crystal & space group & case & functional & result \\
\hline
ordered CdS$_{0.25}$Se$_{0.25}$Te$_{0.5}$ & R3m & - & DFT-PBEsol & lowest zone-center optical phonon frequency (negative if imaginary) 23.45 cm^-1 \\
LuY$_{4}$ & I4/m & - & PET-OMAD-S (machine-learned potential) & lowest zone-center optical phonon frequency (negative if imaginary) 79.48 cm^-1 \\
InGa$_{6}$As$_{7}$ & I$\bar{4}$m2 & - & DFT (r2SCAN) & lowest zone-center optical phonon frequency (negative if imaginary) 44.39 cm^-1; κ$_{l}$,avg (300 K) 22.44 W m⁻¹ K⁻¹; lattice thermal conductivity perpendicular to the c axis at 300 K 26.56 W m⁻¹ K⁻¹; average κ$_{L}$ at 300 K (isotopically pure) 22.77 W m⁻¹ K⁻¹ \\
Cd$_{6}$HgSe$_{3}$Te$_{4}$ & R3m & - & SevenNet-l3i5+D3(BJ) (machine-learned potential) & lowest zone-center optical phonon frequency (negative if imaginary) 13.68 cm^-1 \\
ZnGa$_{2}$S$_{4}$ & P$\bar{4}$2m & - & DFT (r2SCAN) & lowest zone-center optical phonon frequency (negative if imaginary) 98.95 cm^-1 \\
RbSrH2F & P4/mmm & - & hybrid DFT (HSE06) & lowest zone-center optical phonon frequency (negative if imaginary) -36.16 cm^-1 \\
ordered In$_{0.75}$Ga$_{0.25}$As & P$\bar{4}$m2 & - & DFT (r2SCAN) & lowest zone-center optical phonon frequency (negative if imaginary) 49.00 cm^-1 \\
V$_{2}$Mn$_{3}$Al & Cmmm & +1.6% uniaxial strain along [100] & PET-OMat-S (machine-learned potential) & lowest zone-center optical phonon frequency (negative if imaginary) 172.6 cm^-1 \\
PdAuIn2 & P-3m1 & - & PET-OMat-S (machine-learned potential) & lowest zone-center optical phonon frequency (negative if imaginary) 77.69 cm^-1 \\
Ca$_{2}$Pd$_{3}$Au & R$\bar{3}$m & - & MACE-MPA-0 (machine-learned potential) & lowest zone-center optical phonon frequency (negative if imaginary) 58.20 cm^-1 \\
NiAsTe & Pmn2$_{1}$ & - & DFT (r2SCAN) & lowest zone-center optical phonon frequency (negative if imaginary) 93.25 cm^-1 \\
ordered ZnS$_{0.2}$Se$_{0.8}$ & R3m & +2.4% biaxial strain in the (11-20) plane & DFT-PBEsol & lowest zone-center optical phonon frequency (negative if imaginary) 38.21 cm^-1 \\